DFT results

| crystal | space group | theory | result |
|---|---|---|---|
| trigonal La2Pt6Si | P-3m1 | r2SCAN meta-GGA | volume of the conventional unit cell (9 atoms) 168.8 Å³; volume per atom 18.75 Å³ |
| orthorhombic GeNi3 | Pmmn | r2SCAN meta-GGA | volume of the conventional unit cell 88.19 Å³; number of atoms in the cell 8; volume per atom 11.02 Å³ |
| Sc4CN | C2/m | r2SCAN meta-GGA | volume of the conventional unit cell (12 atoms) 200.8 Å³; volume per atom 16.73 Å³ |
| tetragonal Ag2Al2Sr | I4/mmm | GGA-PBEsol | volume of the conventional unit cell (10 atoms) 217.4 Å³; volume per atom 21.74 Å³ |